r2SCAN+rVV10 gives C14H13BrO4 (No. 2) an electrons per atom (filled shells, C 2p) of 2.7, a band centre from the valence band top (filled shells, C 2p) of -5.10 eV, an electrons per atom (filled shells, H 1s) of 0.7, a band centre from the valence band top (filled shells, H 1s) of -5.83 eV, an electrons per atom (filled shells, O 2p) of 4.4 and a band centre from the valence band top (filled shells, O 2p) of -4.27 eV.
HSEsol+SOC gives La2TaNb3Co4 (C222) a density of states within about 0.2 eV of the Fermi level of 0.481 states/eV per atom.
TASK gives 1T-PtS2 a mean electron mass of 0.35 electron masses.
HSE06 predicts that KTeO2Br (No. 11) has a calculated band gap of 3.55 eV.
r2SCAN predicts that Sb2O(SO4)2 (P41212) has a largest longitudinal e of 0.00 C/m², a largest longitudinal d of 0.0 pC/N, a largest shear d of 18.8 pC/N, a size of hydrostatic d of 0.0 pC/N, a largest longitudinal g of 0.0 mV m/N and a largest thickness coupling k2 of 0.0 %.
r2SCAN gives CaCuF6 (No. 2) an electron mass (at 14° from [11−1]) of 7.3 m_e and an electron mass (at 5° from [1−10]) of 18 m_e.
HSE06 gives a tin substitutional on silicon in α-quartz SiO2 a transition level above valence band (0/-1) of 6.23 eV and a transition level below conduction band (0/-1) of 1.56 eV.
r2SCAN gives Ca2CuGa3Ge4 (No. 115) a unscreened plasma energy of free electrons of 5.53 eV, a least unscreened plasma energy over polarisations of 1.77 eV, a lowest plasmon of 14.19 eV, a sunlight absorbed by an opaque piece of 38 %, a daylight through a 10 nm film of 17 % and a width of hyperbolic range of 0.62 eV.
r2SCAN predicts that SrNb(PO4)2 (No. 12) has a bulk modulus of 70 GPa.
TPSSh gives SrRuTeO6 (No. 149) (at 20 GPa) a largest spin moment on one atom of 1.469 μB.
r2SCAN+U predicts that ZnMnSi2O6 (No. 15) (at 600 K) has a median free path (heat carriers) of 8.1 nm, a median speed (heat carriers) of 3.2 km/s and a median lifetime (heat carriers) of 2.4 ps.
r2SCAN+U gives RbInNpCl6 (No. 102) a site moments (Np) of 2.89 μB.
r2SCAN gives PdCu4Zn5 (No. 123) a volume of 12.8 Å³ per atom.
r2SCAN+rVV10 predicts that Rb2CdBr2Cl2 (No. 139) has an energy above hull of 0.0 meV/atom, a cohesive energy of 3.02 eV/atom and a density of 3.76 g/cm³.
r2SCAN predicts that Ba3U2P2O5 (I4/mmm) has a hole mass (in the ab plane) of 0.47 m_e.
r2SCAN+rVV10 predicts that C4H6O3 (No. 14) has a shear modulus of 8.6 GPa, a Young's modulus of 21.4 GPa, a Poisson ratio of 0.25, a density of 1.58 g/cm³, a hydrostatic bulk modulus of 13.3 GPa and a universal anisotropy index of 1.6.